Simulation summary

| formula | symmetry | method | contrast of the mask's dense lines [%] | mask's difference in best focus between two pitches [nm] |
|---|---|---|---|---|
| T′-samarium cuprate | - | Meep, on r²SCAN with the gap of HSE06 | 99.6 | 24.6 |
| ScZrN2 | R-3m, No. 166 | Meep, on r²SCAN | 99.8 | 11.4 |